CaCl3F12 in R3c / r2SCAN / worst-axis ρ_0λ 231 ×10⁻¹⁶ Ω m² / spin polarization of the current -100 %
Ga3NiCa3Si2 in P-62m / r2SCAN / avg. Bader vol. (Ca) 13.2 Å3 / avg. Bader vol. (Ni) 18.8 Å3 / avg. Bader vol. (Ga) 20.1 Å3 / avg. Bader vol. (Si) 27.2 Å3
CsNb4Br11 in Pmma, Te on Br's site, site 4j at 0.09 0.5 0.22, in the growth that favours it most / r2SCAN+rVV10 with HSE06 band edges / defect formation energy of the +1 charge state for E_F at the valence band edge 0.06 eV / defect formation energy of the 0 charge state for E_F at the valence band edge 0.13 eV / defect formation energy of the -1 charge state for E_F at the valence band edge 1.05 eV
PuLaLi2Se4 in P2/m / r2SCAN+rVV10 / conduction-band density-of-states effective mass 16 m_0 / conduction band effective density of states N_c at 300 K 1.6e+21 cm⁻³ / energy distance to the next-lowest conduction band with the same spin orientation 0.00 eV / m_h* 14 m_0 / valence-band density-of-states effective mass 10 m_0 / effective density of states for holes at T = 300 K 7.9e+20 cm⁻³
FeNiMg14O16 in Pmmm / r2SCAN+U / ratio of bulk modulus to shear modulus 1.35 / P-wave velocity V_P 9.26 km/s / transverse elastic wave velocity v_t 5.65 km/s / v_m 6.24 km/s / Θ_D 883 K / glass limit of κ_lat 2.6 W m-1 K-1
MoMgLa2O6 in P-1, (1-11) slab, outermost layer 2 O, subsurface O / r2SCAN+U / half the trace of the surface stress tensor (tensile positive) 0.4 N/m
NbAgO3 in R-3 / r2SCAN / EFG tensor eigenvalue V_zz for Ag -0.46 ×10²¹ V/m² / asymmetry parameter η of the Ag EFG tensor 0.00 / EFG tensor eigenvalue V_zz for Nb 4.60 ×10²¹ V/m² / asymmetry parameter η of the Nb EFG tensor 0.00 / Nb quadrupolar coupling magnitude 35.6 MHz / highest NQR transition frequency for Nb 5.93 MHz
Pt6FeMg in P4/mmm / r2SCAN / unscreened intraband plasma energy 5.44 eV / plasmonic figure of merit −ε′/ε″ at 633 nm 0.44 / α_s (opaque sample) 32 % / T_lum (film thickness 10 nm) 15 % / interband ε_2 averaged over 800–2500 nm 47
1L-SnSe contacted by TiN(110) / r2SCAN+rVV10 (remark: the sheet didn't stay whole) / unrelaxed W_sep 3.224 J m-2 / contact work function 3.053 eV / ΔE_vac on adding the sheet 1.601 eV
Ca4Pd3Pt in P4/mmm / r2SCAN / orbital-resolved DOS at E_F for Ca 3d (eV⁻¹ per Ca atom) 0.21 / orbital-resolved DOS at E_F for Pd 4d (eV⁻¹ per Pd atom) 0.13 / orbital-resolved DOS at E_F for Pt 5d (eV⁻¹ per Pt atom) 0.15
TiGaCs2I6 in Immm / r2SCAN+U+rVV10 / Cs 5p PDOS per atom integrated over occupied states 6.0 / VBM-referenced center of mass of the occupied Cs 5p partial DOS -7.96 eV / Ga 4s PDOS per atom integrated over occupied states 1.9 / VBM-referenced center of mass of the occupied Ga 4s partial DOS -3.43 eV / Ga 4p PDOS per atom integrated over occupied states 1.2 / Ti 3d PDOS per atom integrated over occupied states 2.6
RbTcF6 in R-3m / r2SCAN / conduction-band density-of-states effective mass 15 m_0 / conduction band effective density of states N_c at 300 K 1.4e+21 cm⁻³ / energy distance to the next-lowest conduction band with the same spin orientation 4.00 eV / energy of the opposite-spin conduction band minimum above the CBM 0.90 eV / m_h* 11 m_0 / valence-band density-of-states effective mass 5.8 m_0
zircon-type VSmO4, T/K = 600 / r2SCAN / median mean free path of heat-carrying phonons 19 nm / median heat-carrier speed 3.3 km/s / τ_median of heat-conducting phonons 5.3 ps
MgZn2N2 in P-3m1, interstitial N, in equilibrium with the phases into which the crystal would decompose / r2SCAN with HSE06 band edges / defect formation energy of the 0 charge state for E_F at the valence band edge 2.84 eV / defect formation energy of the -1 charge state for E_F at the valence band edge 4.35 eV
Ba3Sb2S7 in C2/c / HSE06 / calculated band-gap energy 2.77 eV
Mg2ZnO3 in P-6m2 / r2SCAN / direction-averaged lattice contribution to the thermal conductivity at 300 K 25.24 W m-1 K-1 / 300 K lattice thermal conductivity (LTC) transverse to the c axis 23.38 W m-1 K-1 / lattice thermal conductivity κ_L along c at 300 K 28.96 W m-1 K-1 / direction-averaged lattice contribution to the thermal conductivity at 300 K with every element isotopically pure 26.11 W m-1 K-1